Ac2PuO6 (Pnnm); r²SCAN; unit cell volume 360.5 Å³; number of atoms in the cell 18
W3Ta2NbAl2 (Pm); PBEsol; unit-cell volume (8 atoms) 128.3 Å³; volume per atom 16.04 Å³
CaIn2Sb (P4/mmm); HSE06; conventional cell volume (Z = 1) 109.2 Å³
KAuPo2 (P4/mbm); r²SCAN+rVV10; cell volume V 276.0 Å³; number of atoms in the cell 8; volume per atom 34.50 Å³
Li5Mg2N3 (R3m); r²SCAN; unit-cell volume (hexagonal axes, Z = 3) 317.1 Å³; volume per atom 10.57 Å³
NiTi (P31m); PET-OMat-S (machine-learned potential); conventional cell volume 244.2 Å³; number of atoms in the cell 18
Cu4Si (I4/m); r²SCAN; cell volume V (Z = 2) 115.6 Å³
ZnGa2Po4 (Fmm2); PBEsol; volume of the conventional unit cell (28 atoms) 902.6 Å³; volume per atom 32.23 Å³
Hf2Zr6Pd3Ag (P4/mmm); r²SCAN; cell volume (12 atoms) 241.9 Å³; volume per atom 20.16 Å³
LiBeP (P4/nmm); SevenNet-l3i5+D3(BJ) (machine-learned potential); volume of the conventional unit cell 74.43 Å³; number of atoms in the cell 6
Fe2PoO5 (P4/mmm); r²SCAN+U; volume of the conventional unit cell 111.4 Å³; number of atoms in the cell 8; volume per atom 13.92 Å³
NiAg3 (P4/mmm); OFR2; unit cell volume (Z = 1) 60.37 Å³